Simulation summary

Crystal; Symmetry; Method; Result
AlNiO6Te; P4_2nm; r2SCAN+U; "average volume of nickel atoms by Bader partitioning 7.4 Å³; average volume of aluminum atoms by Bader partitioning 3.2 Å³; average volume of tellurium atoms by Bader partitioning 8.4 Å³; average volume of oxygen atoms by Bader partitioning 11.7 Å³"
LaNi4Sn; Cmmm; DFT (r2SCAN); "average volume of lanthanum atoms by Bader partitioning 20.2 Å³; average volume of nickel atoms by Bader partitioning 13.8 Å³; average volume of tin atoms by Bader partitioning 19.6 Å³"
As4La2MgPd3; P-4m2; DFT (r2SCAN); "average volume of lanthanum atoms by Bader partitioning 22.4 Å³; average volume of magnesium atoms by Bader partitioning 6.2 Å³; average volume of palladium atoms by Bader partitioning 20.0 Å³; average volume of arsenic atoms by Bader partitioning 23.0 Å³"
RuTa; Cmmm; DFT (r2SCAN); "average volume of tantalum atoms by Bader partitioning 13.5 Å³; average volume of ruthenium atoms by Bader partitioning 18.0 Å³"
BiBrCdSe2; Pnma; r2SCAN+rVV10; "average volume of bismuth atoms by Bader partitioning 24.7 Å³; average volume of cadmium atoms by Bader partitioning 17.6 Å³; average volume of selenium atoms by Bader partitioning 29.9 Å³; average volume of bromine atoms by Bader partitioning 33.1 Å³"
BaCaLa2Pt; P4/mmm; DFT (r2SCAN); "average volume of barium atoms by Bader partitioning 42.7 Å³; average volume of calcium atoms by Bader partitioning 19.9 Å³; average volume of lanthanum atoms by Bader partitioning 44.8 Å³; average volume of platinum atoms by Bader partitioning 47.5 Å³"
FSe2Tl2V; P2_1/m; DFT (r2SCAN); "average volume of thallium atoms by Bader partitioning 28.2 Å³; average volume of vanadium atoms by Bader partitioning 11.1 Å³; average volume of selenium atoms by Bader partitioning 28.0 Å³; average volume of fluorine atoms by Bader partitioning 14.9 Å³"
C18H14Te; C2/c; r2SCAN+rVV10; "average volume of carbon atoms by Bader partitioning 11.8 Å³; average volume of hydrogen atoms by Bader partitioning 6.4 Å³; average volume of tellurium atoms by Bader partitioning 36.6 Å³"
In3Nb2Ti4; C2/m; DFT (r2SCAN); "average volume of titanium atoms by Bader partitioning 14.6 Å³; average volume of niobium atoms by Bader partitioning 19.5 Å³; average volume of indium atoms by Bader partitioning 24.2 Å³"
Al2NOTi4; P-3m1; DFT (r2SCAN); "average volume of titanium atoms by Bader partitioning 10.7 Å³; average volume of aluminum atoms by Bader partitioning 19.9 Å³; average volume of oxygen atoms by Bader partitioning 10.3 Å³; average volume of nitrogen atoms by Bader partitioning 10.9 Å³"
AcCClN2; P2_1/m; DFT (r2SCAN); "average volume of actinium atoms by Bader partitioning 22.2 Å³; average volume of carbon atoms by Bader partitioning 5.9 Å³; average volume of nitrogen atoms by Bader partitioning 16.0 Å³; average volume of chlorine atoms by Bader partitioning 26.8 Å³"
Pt2HfIn; P63/mmc; DFT (r2SCAN); "average volume of platinum atoms by Bader partitioning 22.0 Å³; average volume of hafnium atoms by Bader partitioning 13.8 Å³; average volume of indium atoms by Bader partitioning 16.2 Å³"